Simulation summary

formula; space group; method; result
Mn3 Sn1 Ta2; #194; DFT (r2SCAN); "Ta 5d PDOS per atom integrated over occupied states 4.1; band center ε_5d − E_F of occupied Ta states -2.05 eV; Mn 3d PDOS per atom integrated over occupied states 5.7; band center ε_3d − E_F of occupied Mn states -2.85 eV; Sn 5s PDOS per atom integrated over occupied states 1.3; band center ε_5s − E_F of occupied Sn states -8.90 eV"
Ag1 C1 La2 Ni1; #123; DFT (r2SCAN); "Ag 4d PDOS per atom integrated over occupied states 9.7; band center ε_4d − E_F of occupied Ag states -5.36 eV; C 2p PDOS per atom integrated over occupied states 3.3; band center ε_2p − E_F of occupied C states -3.16 eV"
Ag1 Ga5 Zn6; #47; DFT (r2SCAN); "Ga 4p PDOS per atom integrated over occupied states 2.7; band center ε_4p − E_F of occupied Ga states -3.93 eV"
Ruddlesden-Popper Ba2SnO4; I4/mmm; DFT (r2SCAN); "Ba 5p PDOS per atom integrated over occupied states 5.9; occupied Ba 5p band center relative to the valence band maximum -10.52 eV; Sn 5s PDOS per atom integrated over occupied states 0.6; occupied Sn 5s band center relative to the valence band maximum -6.10 eV; Sn 5p PDOS per atom integrated over occupied states 0.9; occupied Sn 5p band center relative to the valence band maximum -3.41 eV"
VSe4Br; C2/c; r2SCAN+rVV10; "V 3d PDOS per atom integrated over occupied states 3.9; occupied V 3d band center relative to the valence band maximum -2.00 eV; Se 4p PDOS per atom integrated over occupied states 4.1; occupied Se 4p band center relative to the valence band maximum -3.15 eV; Br 4p PDOS per atom integrated over occupied states 5.4; occupied Br 4p band center relative to the valence band maximum -1.49 eV"
Ba1 In12 Pd6; #166; DFT (r2SCAN); "In 5p PDOS per atom integrated over occupied states 2.0; band center ε_5p − E_F of occupied In states -3.44 eV"
Bi1 In2 Ti5; #139; DFT (r2SCAN); "Ti 3d PDOS per atom integrated over occupied states 3.0; band center ε_3d − E_F of occupied Ti states -1.23 eV; In 5s PDOS per atom integrated over occupied states 1.1; band center ε_5s − E_F of occupied In states -6.23 eV; In 5p PDOS per atom integrated over occupied states 2.5; band center ε_5p − E_F of occupied In states -3.07 eV"
C12H14Cl4N2O2U; #2; r2SCAN+rVV10; "U 5f PDOS per atom integrated over occupied states 2.7; occupied U 5f band center relative to the valence band maximum -1.53 eV; C 2p PDOS per atom integrated over occupied states 2.9; occupied C 2p band center relative to the valence band maximum -4.54 eV; O 2p PDOS per atom integrated over occupied states 4.4; occupied O 2p band center relative to the valence band maximum -2.43 eV"